PBEsol predicts that CoNi5 (P2/m) (+0.5% biaxial strain in the (100) plane) has a volume of 10.4 Å³ per atom. PBEsol predicts that UH2O4 (Cmce) (+1% biaxial strain in the (100) plane) has a hole mass (harmonic mean over directions) of 1.797 m_e, an energy relative to the unstrained cell of 0.764 meV/atom and a mean in-plane stress, positive in tension of 1.144 GPa. r2SCAN gives a vacancy–carbon defect pair (V_B–C_N) in h-BN (remark: C_N–v_B(+1) can rearrange into a lower defect; C_N–v_B can rearrange into a lower defect; v_B can rearrange into a lower defect) a binding energy (positive if they attract) (C_N(+1) + v_B(0) → C_N–v_B(+1)) of 4.68 eV. PET-OMat-S (machine-learned potential) gives Zr4PdZn (P4/mmm) (remark: without LO-TO splitting) a highest zone-center phonon frequency of 203 cm⁻¹. r2SCAN+rVV10 shifted to the HSE06 gap gives Ba2CaSnSe4 (P2/m) a refractive index at 589 nm (at 3° from a) of 2.82, a refractive index at 589 nm (nearly perpendicular to the ab plane) of 2.88 and a refractive index at 589 nm (along b) of 2.89. r2SCAN predicts that Rb2NaInF6 (Fm-3m) has a mean electron effective mass of 0.59 electron masses. r2SCAN with HSE06 band edges predicts that a nitrogen monovacancy (V_N) in Na4CdU3N8 (R-3m) (Wyckoff position 18h (0.15, 0.85, 0.1)) has a unpaired electrons (charge +3) of 0.00, a unpaired electrons (charge +2) of 1, a unpaired electrons (charge +1) of 0.00 and a unpaired electrons (charge 0) of 1. r2SCAN with spin–orbit coupling gives holes in Na2S5 (Pnma) a Seebeck coefficient at 900 K (doping 1e+18 per cm³) of 766 μV/K, a Seebeck coefficient at 900 K (doping 1e+19 per cm³) of 567 μV/K, a Seebeck coefficient at 900 K (doping 1e+20 per cm³) of 369 μV/K and a Seebeck coefficient at 900 K (doping 1e+21 per cm³) of 177 μV/K.